Computed values

Na₂MgMnO₄ in P2/m
functional: r2SCAN+U
lead of parallel spins with both orders on one structure: -1.8 meV per magnetic atom
change of the lead of parallel spins for each 1% more volume: 0.08 meV per magnetic atom
size of the moments with parallel spins over that in the opposed order: 1.00
excess volume of parallel spins over the opposed order: 0.01 %
size of the change in the lead of parallel spins for 1% more volume: 0.08 meV per magnetic atom
size of the change of volume that would bring the two orders level: 22.0 %